compound	space group	method	result
Ba₃Bi₂	R3̄c	r2SCAN+rVV10	unit cell volume (hexagonal axes, Z = 6) 1597 Å³
TlSe-type GaInSe₂	-	MS2	unit cell volume (16 atoms) 403.5 Å³